* LaH2S2Cl (P21/m): time-dependent LDA main peak of electron energy loss by TDDFT 24.8 eV
* InAl<sub>2</sub>N<sub>3</sub> (I-4m2, #119), (001) in-plane biaxial strain of -4.5%: DFT (PBEsol) lattice constant a 3.088 Å, lattice constant c 14.45 Å, density 5.081 g/cm³, mean distance to the nearest neighbour 1.921 Å, shortest distance from N to its first shell of neighbours 1.879 Å, longest distance from N to its first shell of neighbours 2.113 Å